Computed values

Crystal & Space group & Functional & Result \\
\hline
trigonal Sr$_{3}$Au$_{6}$Sn$_{2}$Si & P-3m1, No. 164 & DFT (r2SCAN) & states at the Fermi level per eV per atom of its element (Sr 4d) 0.39; states at the Fermi level per eV per atom of its element (Au 5d) 0.058; states at the Fermi level per eV per atom of its element (Sn 5s) 0.031; states at the Fermi level per eV per atom of its element (Sn 5p) 0.44; states at the Fermi level per eV per atom of its element (Si 3p) 0.31 \\
monoclinic Ba$_{2}$Rh$_{2}$Sn$_{2}$N & C2/m, No. 12 & DFT (r2SCAN) & states at the Fermi level per eV per atom of its element (Ba 5d) 0.47; states at the Fermi level per eV per atom of its element (Rh 4d) 0.63; states at the Fermi level per eV per atom of its element (Sn 5s) 0.034; states at the Fermi level per eV per atom of its element (Sn 5p) 0.51; states at the Fermi level per eV per atom of its element (N 2p) 0.42 \\
hexagonal NiCu$_{3}$ & P6$_{3}$/mmc, No. 194 & DFT (r2SCAN) & states at the Fermi level per eV per atom of its element (Ni 3d) 0.69; states at the Fermi level per eV per atom of its element (Cu 3d) 0.15 \\
La2Y3S4 & C2/m & DFT (r2SCAN) & states at the Fermi level per eV per atom of its element (La 5d) 0.91; states at the Fermi level per eV per atom of its element (La 4f) 0.15; states at the Fermi level per eV per atom of its element (Y 4d) 0.65; states at the Fermi level per eV per atom of its element (S 3p) 0.077 \\
tetragonal Ti$_{3}$RhIr$_{2}$ & P4/mmm, No. 123 & DFT (r2SCAN) & states at the Fermi level per eV per atom of its element (Ti 3d) 1.25; states at the Fermi level per eV per atom of its element (Rh 4d) 0.39; states at the Fermi level per eV per atom of its element (Ir 5d) 0.31 \\
triclinic CuAu$_{3}$Ga & P-1, No. 2 & DFT (r2SCAN) & states at the Fermi level per eV per atom of its element (Cu 3d) 0.11; states at the Fermi level per eV per atom of its element (Au 5d) 0.095; states at the Fermi level per eV per atom of its element (Ga 4s) 0.13; states at the Fermi level per eV per atom of its element (Ga 4p) 0.40 \\
cubic HfWZn$_{4}$ & F-43m, No. 216 & DFT (r2SCAN) & states at the Fermi level per eV per atom of its element (Hf 5d) 0.32; states at the Fermi level per eV per atom of its element (W 5d) 1.48; states at the Fermi level per eV per atom of its element (Zn 3d) 0.016 \\
rhombohedral Li$_{4}$ScNp$_{3}$S$_{8}$ & R-3m, No. 166 & DFT (r2SCAN) & states at the Fermi level per eV per atom of its element (Sc 3d) 0.005; states at the Fermi level per eV per atom of its element (Np 6d) 0.004; states at the Fermi level per eV per atom of its element (Np 5f) 0.034; states at the Fermi level per eV per atom of its element (S 3p) 0.004 \\
Co3Pt & I4/mmm & DFT (r2SCAN) & states at the Fermi level per eV per atom of its element (Co 3d) 0.91; states at the Fermi level per eV per atom of its element (Pt 5d) 0.35 \\
Y2Mg7 & Cmcm & DFT (r2SCAN) & states at the Fermi level per eV per atom of its element (Y 4d) 1.42 \\
orthorhombic NbPtGe & Pnma, No. 62 & DFT (r2SCAN) & states at the Fermi level per eV per atom of its element (Nb 4d) 1.00; states at the Fermi level per eV per atom of its element (Pt 5d) 0.35; states at the Fermi level per eV per atom of its element (Ge 4s) 0.013; states at the Fermi level per eV per atom of its element (Ge 4p) 0.16 \\
orthorhombic V$_{2}$Ru$_{5}$Si & Pbam, No. 55 & DFT (r2SCAN) & states at the Fermi level per eV per atom of its element (V 3d) 0.45; states at the Fermi level per eV per atom of its element (Ru 4d) 0.56; states at the Fermi level per eV per atom of its element (Si 3p) 0.074 \\
MgCu2Au2 & C2/m & DFT (r2SCAN) & states at the Fermi level per eV per atom of its element (Cu 3d) 0.084; states at the Fermi level per eV per atom of its element (Au 5d) 0.062 \\
rhombohedral Ag$_{6}$In & R-3, No. 148 & DFT (r2SCAN) & states at the Fermi level per eV per atom of its element (Ag 4d) 0.043; states at the Fermi level per eV per atom of its element (In 5s) 0.099; states at the Fermi level per eV per atom of its element (In 5p) 0.55 \\
trigonal Ba$_{6}$Pt$_{2}$Au & P-31m, No. 162 & r2SCAN+rVV10 & states at the Fermi level per eV per atom of its element (Ba 5d) 0.62; states at the Fermi level per eV per atom of its element (Pt 5d) 0.046; states at the Fermi level per eV per atom of its element (Au 5d) 0.016 \\
monoclinic NiRhIr$_{2}$ & C2/m, No. 12 & DFT (r2SCAN) & states at the Fermi level per eV per atom of its element (Ni 3d) 1.12; states at the Fermi level per eV per atom of its element (Rh 4d) 0.90; states at the Fermi level per eV per atom of its element (Ir 5d) 0.89 \\
triclinic BaAgCu$_{2}$Cl$_{6}$ & P-1, No. 2 & r2SCAN+U+rVV10 & states at the Fermi level per eV per atom of its element (Ag 4d) 0.25; states at the Fermi level per eV per atom of its element (Ba 5d) 0.036; states at the Fermi level per eV per atom of its element (Cu 3d) 1.14; states at the Fermi level per eV per atom of its element (Cl 3p) 0.25 \\
monoclinic Ba$_{2}$In$_{2}$Bi$_{2}$Sb & C2/m, No. 12 & r2SCAN+rVV10 & states at the Fermi level per eV per atom of its element (Ba 5d) 0.15; states at the Fermi level per eV per atom of its element (In 5s) 0.076; states at the Fermi level per eV per atom of its element (In 5p) 0.24; states at the Fermi level per eV per atom of its element (Bi 6s) 0.037; states at the Fermi level per eV per atom of its element (Bi 6p) 0.39; states at the Fermi level per eV per atom of its element (Sb 5s) 0.005 \\
monoclinic Ni$_{3}$Sb$_{2}$Se$_{2}$ & C2/m, No. 12 & DFT (r2SCAN) & states at the Fermi level per eV per atom of its element (Ni 3d) 0.66; states at the Fermi level per eV per atom of its element (Sb 5s) 0.096; states at the Fermi level per eV per atom of its element (Sb 5p) 0.37; states at the Fermi level per eV per atom of its element (Se 4p) 0.54 \\
tetragonal La$_{2}$Pd$_{4}$GaSb$_{3}$ & P-4m2, No. 115 & DFT (r2SCAN) & states at the Fermi level per eV per atom of its element (La 5d) 0.53; states at the Fermi level per eV per atom of its element (La 4f) 0.11; states at the Fermi level per eV per atom of its element (Pd 4d) 0.24; states at the Fermi level per eV per atom of its element (Ga 4s) 0.13; states at the Fermi level per eV per atom of its element (Ga 4p) 0.34; states at the Fermi level per eV per atom of its element (Sb 5s) 0.039 \\
V5W4Zn & P4/mmm & DFT (r2SCAN) & states at the Fermi level per eV per atom of its element (V 3d) 0.81; states at the Fermi level per eV per atom of its element (W 5d) 0.50; states at the Fermi level per eV per atom of its element (Zn 3d) 0.022 \\
La2ZrFe9 & R-3m & DFT (r2SCAN) & states at the Fermi level per eV per atom of its element (La 5d) 0.58; states at the Fermi level per eV per atom of its element (La 4f) 0.10; states at the Fermi level per eV per atom of its element (Zr 4d) 0.78; states at the Fermi level per eV per atom of its element (Fe 3d) 0.61 \\
tetragonal Mn$_{2}$NiPt$_{9}$ & P4/mmm, No. 123 & DFT (r2SCAN) & states at the Fermi level per eV per atom of its element (Mn 3d) 0.23; states at the Fermi level per eV per atom of its element (Ni 3d) 1.73; states at the Fermi level per eV per atom of its element (Pt 5d) 0.83 \\
cubic Zr$_{6}$Ru$_{7}$Al$_{16}$ & Fm-3m, No. 225 & DFT (r2SCAN) & states at the Fermi level per eV per atom of its element (Zr 4d) 1.01; states at the Fermi level per eV per atom of its element (Ru 4d) 0.63; states at the Fermi level per eV per atom of its element (Al 3p) 0.23 \\